DFT results

## titanium vanadium oxide (TiV2O6) (Cm)
r²SCAN+U and HSE06 results
remark: signs depend on the cell's orientation
piezoelectric strain coefficient (d31): -0.4 pC/N
piezoelectric strain coefficient (d32): -0.4 pC/N
piezoelectric strain coefficient (d33): -7.3 pC/N
piezoelectric strain coefficient (d35): -9.4 pC/N

## strontium rhodium ruthenium oxide (Sr2RhRuO8) (P1)
r²SCAN and HSE06 results
remark: signs depend on the cell's orientation
piezoelectric strain coefficient (d31): -0.6 pC/N
piezoelectric strain coefficient (d32): 1.5 pC/N
piezoelectric strain coefficient (d33): -1.4 pC/N
piezoelectric strain coefficient (d34): -0.2 pC/N
piezoelectric strain coefficient (d35): 0.5 pC/N
piezoelectric strain coefficient (d36): -3.4 pC/N

## Mg2Si5N8 (Cc)
r²SCAN results
remark: signs depend on the cell's orientation
piezoelectric strain coefficient (d11): -0.3 pC/N
piezoelectric strain coefficient (d12): 0.7 pC/N
piezoelectric strain coefficient (d13): 0.6 pC/N
piezoelectric strain coefficient (d15): 0.3 pC/N
piezoelectric strain coefficient (d24): 1.4 pC/N
piezoelectric strain coefficient (d26): 0.2 pC/N

## LiInP2O7 (P21)
r²SCAN results
remark: signs depend on the cell's orientation
piezoelectric strain coefficient (d14): 3.5 pC/N
piezoelectric strain coefficient (d16): 2.1 pC/N
piezoelectric strain coefficient (d21): 1.0 pC/N
piezoelectric strain coefficient (d22): -1.0 pC/N
piezoelectric strain coefficient (d23): 0.8 pC/N
piezoelectric strain coefficient (d25): -0.1 pC/N

## Au2GeS3 (Cmc21)
r²SCAN+rVV10 and r²SCAN results
remark: signs depend on the cell's orientation
piezoelectric strain coefficient (d15): 2.4 pC/N
piezoelectric strain coefficient (d24): -2.2 pC/N
piezoelectric strain coefficient (d31): 1.4 pC/N
piezoelectric strain coefficient (d32): -1.7 pC/N
piezoelectric strain coefficient (d33): 2.5 pC/N

## strontium calcium tin oxide (Sr3CaSn4O12) (Pm)
r²SCAN results
remark: signs depend on the cell's orientation
piezoelectric strain coefficient (d31): 0.2 pC/N
piezoelectric strain coefficient (d32): -0.4 pC/N
piezoelectric strain coefficient (d33): 0.3 pC/N
piezoelectric strain coefficient (d35): -0.2 pC/N

## BaAg2SnSe3S (P1)
r²SCAN+rVV10 and r²SCAN results
remark: signs depend on the cell's orientation
piezoelectric strain coefficient (d31): 1.9 pC/N
piezoelectric strain coefficient (d32): -2.4 pC/N
piezoelectric strain coefficient (d33): 1.8 pC/N
piezoelectric strain coefficient (d34): -5.5 pC/N
piezoelectric strain coefficient (d35): 0.1 pC/N
piezoelectric strain coefficient (d36): -0.8 pC/N

## manganese iron gallium oxide (Mn2FeGaO6) (P1)
r²SCAN+U and HSE06 results
remark: signs depend on the cell's orientation
piezoelectric strain coefficient (d21): 3.5 pC/N
piezoelectric strain coefficient (d22): -2.0 pC/N
piezoelectric strain coefficient (d23): 2.3 pC/N
piezoelectric strain coefficient (d24): -20.4 pC/N
piezoelectric strain coefficient (d25): -0.1 pC/N
piezoelectric strain coefficient (d26): -2.8 pC/N